DFT results

Calculations on ordered Sn₀.₄Si₀.₂Ge₀.₄ [No. 160] (biaxially strained by +2.4% in the (0001) plane) with SevenNet-0 (machine-learned potential) yield a volume per atom of 28.4 Å3/atom.

Calculations on Pt3CuZn2 [P4/mmm] with r2SCAN yield a volume per atom of 13.9 Å3/atom.

Calculations on CaLaNpO6 [P-31c] with r2SCAN yield a volume per atom of 15.7 Å3/atom.

Calculations on Pt3ZrTeSe7 [P3m1] (at 1 GPa) with rev-vdW-DF2 yield a volume per atom of 22.0 Å3/atom.

Calculations on ordered HgS₀.₇₅Te₀.₂₅ [No. 156] with r2SCAN yield a volume per atom of 28.3 Å3/atom.

With r2SCAN, we obtain for MgAlB14 [Imma] a volume per atom of 7.7 Å3/atom.

Calculations on GaMnTa₆ [No. 200] with r2SCAN yield a volume per atom of 17.0 Å3/atom.

With HSE06, we obtain for PdRuO₂ [No. 166] a volume per atom of 11.3 Å3/atom.